{"compound": "TiNi5Ga2", "space_group": "I4/mmm", "method": "r2SCAN meta-GGA", "remark": "metallic, and in good metals electrons carry most of the heat", "K/μ": 2.23, "compressional wave velocity [km s⁻¹]": 6.01, "transverse wave speed c_T [km s⁻¹]": 3.18, "Debye-averaged speed of sound [km s⁻¹]": 3.56, "Θ_D [K]": 467, "minimum lattice thermal conductivity κ_min [W/m-K]": 1.3}